DFT results

[r²SCAN+U] MoSrSiO5 (110) (C2/c), top layer Sr, then O, from the bulk band edges: VBM depth below vacuum = 1.91 eV
[r²SCAN] AgSnO5As (110) (C2/c), top layer O, then AgOAs, from the bulk band edges: surface electron affinity χ = 5.86 eV
[r²SCAN] Sn2Mn3 (Pnma): enthalpy of formation = -0.06 eV per atom
[r²SCAN] tetrapalladium sulfide (P-42_1c) (remark: without LO-TO splitting): highest optical phonon frequency at Γ = 315 1/cm
[r²SCAN+rVV10 with HSE06 band edges] MgAl2Se4/MoSTe bilayer: conduction-band edge of the top layer above that of the bottom layer = -0.025 eV
[r²SCAN, quasi-harmonic to first order] hexagonal delafossite copper scandium oxide: r²SCAN orientation-averaged coefficient of linear thermal expansion at 300 K = 3.9 10⁻⁶/K, average linear thermal expansion coefficient from 300 to 1000 K calculated with r2SCAN = 5.3 10⁻⁶/K, r2SCAN Grüneisen parameter γ at 300 K = 0.64, αV BT (300 K, r²SCAN) = 1.62 MPa/K
[r²SCAN] CoSrN3 (C2/m): average QTAIM charge of Sr = 1.56 e, average QTAIM charge of Co = 0.74 e, average QTAIM charge of N = -0.77 e
[r²SCAN+rVV10] Na2SrP2S6·8H2O (C2/c): electric field gradient (EFG) Vzz at strontium nuclei = 3.50 ×10²¹ V/m², EFG asymmetry parameter η at the Sr site = 0.63, absolute value of the nuclear quadrupole coupling constant of strontium = 25.8 MHz, highest zero-field quadrupole resonance frequency of the Sr nuclei = 4.17 MHz, electric field gradient (EFG) Vzz at phosphorus nuclei = 0.88 ×10²¹ V/m², EFG asymmetry parameter η at the P site = 0.95